DFT results

Formula & Space group & Theory & Remark & Result \\
\hline
tetragonal TaCrCl$_{7}$ & No. 131 & r²SCAN+rVV10 & - & total magnetic moment 4.00 μB per formula unit \\
rhombohedral tricalcium divanadate & No. 167 & r²SCAN & - & magnetic moment per formula unit 0.00 μB \\
cubic lithium orthotitanate & No. 215 & r²SCANh & - & net magnetic moment 0.00 μB per formula unit \\
tetragonal LuLiRb$_{2}$Sb$_{2}$ & No. 115 & r²SCAN & - & net moment m per formula unit 0.00 μ_B \\
monoclinic Ag$_{8}$Hg$_{4}$Ge$_{3}$TaTe$_{8}$S$_{8}$ & No. 5 & r²SCAN+rVV10 & - & magnetic moment 0.00 μB per formula unit \\
CuC2N2S2 & P-1 & TASK & not the ground state & total magnetic moment 1.00 μB per formula unit \\
rhombohedral Ga$_{2}$Sb$_{2}$Te$_{5}$ & No. 160 & r²SCAN+rVV10 & - & net moment 0.00 μB/formula unit \\
RbPt4Ga4 & I4/m & r²SCAN & - & magnetic moment 0.00 μB/formula unit \\
jadeite (AlNaSi$_{2}$O$_{6}$) & - & r²SCAN & - & total magnetic moment per formula unit 0.00 μB \\
orthorhombic Ag$_{7}$Po$_{6}$ & No. 25 & r²SCAN & - & net magnetic moment 0.00 μB/formula unit \\
hexagonal NiPaSi & No. 194 & r²SCAN & - & total spin moment per formula unit 0.71 μB \\
tetragonal IrLaAs & No. 109 & r²SCAN+rVV10 & - & total spin moment 0.00 μB/formula unit \\